Simulation summary

crystal, symmetry, theory, result
B7N5P2, I-4m2, GFN1-xTB (tight binding), volume of the unit cell 210.0 Å³; number of formula units Z 2
Ni4AgCuSb2, Pm, PBEsol, unit cell volume 110.4 Å³; number of atoms in the cell 8
Ga2Al2BAs5, R3m, PET-OMAD-S (machine-learned potential), volume of the conventional unit cell (hexagonal axes) 628.7 Å³; number of formula units Z 3
ScCoAl2, Cmcm, r²SCAN, unit cell volume (Z = 4) 251.2 Å³
Ti2NbWCo8, Pmm2, SevenNet-l3i5 (machine-learned potential), volume of the unit cell 147.6 Å³; number of formula units Z 1
Ga2MoO6, Pbcn, r²SCAN, volume of the conventional unit cell (36 atoms) 375.8 Å³; volume per atom 10.44 Å³
MgLa2CoAg, P4/mmm, mBEEF, unit cell volume 131.1 Å³; number of formula units Z 1
BaLi4As2, R-3m, HSE06, unit cell volume (hexagonal axes) 429.1 Å³; number of atoms in the cell 21
Hf3MnO, Pm-3m, AM05, cell volume (Z = 1) 80.39 Å³; volume per atom 16.08 Å³
YP2O6F, C2, LDA, cell volume V 537.6 Å³; number of atoms in the cell 40
Fe2UO6, P42/mnm, r²SCAN, volume of the conventional unit cell (Z = 2) 209.5 Å³
SiTeS, P21/c, r²SCAN+D4, unit cell volume (12 atoms) 354.7 Å³
Mg3FeGe2O8, Pmc21, r²SCAN+U, unit cell volume 310.2 Å³; number of atoms in the cell 28; volume per atom 11.08 Å³
Sr2Mg(BO3)2, R-3m, r²SCAN+rVV10, "unit cell volume (hexagonal axes, Z = 3) 366.6 Å³; volume per atom 11.11 Å³"
UMn2B2, I4/mmm, PBE, conventional cell volume 110.2 Å³; number of formula units Z 2
CaIrAu, Imma, BLYP, cell volume V 249.4 Å³; number of formula units Z 4
CaLaAl2Si2, C2/m, HISS, unit cell volume 271.1 Å³; number of formula units Z 2
BSF, Amm2, rev-vdW-DF2, volume of the unit cell 104.6 Å³; number of formula units Z 2; volume per atom 17.43 Å³
Pb3Ti2SnO9, P4/mmm, PBEsol, unit cell volume (15 atoms) 188.2 Å³
Sn2Pb3SeTe4, R3m, rVV10, unit cell volume (hexagonal axes) 1017 Å³; number of formula units Z 3
NaAl3Te5, P1, HSEsol, cell volume 289.6 Å³; number of formula units Z 1; volume per atom 32.18 Å³
LaYAg3Zn, Cm, SevenNet-l3i5 (machine-learned potential), cell volume V 278.0 Å³; number of formula units Z 2
Hf3ZrO8, I-42m, PBE, unit cell volume 545.1 Å³; number of formula units Z 4
Zr63Zn, Im-3m, r²SCAN, unit cell volume 2950 Å³; number of formula units Z 2